Computed values

We ran DFT-PBEsol on TaSiC₂ [Cm] and found that its unit cell volume is 185.4 Å³, its number of atoms in the cell is 16 and its volume per atom is 11.59 Å³.

When Sc3Rh2Ga4 [C2/m] is calculated with DFT-r2SCAN, the conventional cell volume (Z = 2) is 305.5 Å³.

When ZrTiO4 [P21] is calculated with DFT-r2SCAN, the cell volume is 128.7 Å³ and the number of atoms in the cell is 12.

We ran vdW-DF3-opt2 on Na2AlGaS3Te [P1] and found that its unit cell volume (8 atoms) is 198.5 Å³.

We ran DFT-r2SCAN on Lu₂Cr₂WO₁₂ [Fddd] and found that its conventional cell volume is 1912 Å³ and its number of atoms in the cell is 136.

We ran r²SCAN+D3(BJ) on TiVS2Se2 [P-3m1] and found that its unit-cell volume (6 atoms) is 117.6 Å³.

We ran DFT-PBEsol on InAl5As6 [R3] and found that its unit-cell volume (hexagonal axes, Z = 3) is 852.9 Å³.

When LaPd₃In₂ [P6/mmm] is calculated with DFT-r2SCAN, the unit cell volume (6 atoms) is 125.2 Å³.

When CuPt-ordered Ga₂AsP is calculated with DFT-HSE06, the unit-cell volume (hexagonal axes) is 259.4 Å³ and the number of atoms in the cell is 12.

We ran DFT-PBEsol on In₂AgAu₃Sn₃ [P3m1] and found that its volume of the conventional unit cell (Z = 1) is 208.4 Å³.

When Li2WO4 [R-3] is calculated with PBE0, the unit cell volume (hexagonal axes, Z = 18) is 1724 Å³.

We ran DFT-HSE06 on WZrC2 [P-6] and found that its conventional cell volume is 144.1 Å³ and its number of atoms in the cell is 12.